* TlInO2 (space group #166): PBEsol+D3 unit-cell volume (hexagonal axes) 183.1 Å³, number of formula units Z 3, volume per atom 15.26 Å³
* K2PdC2 (space group #164): rSCAN unit-cell volume 117.7 Å³, number of atoms in the cell 5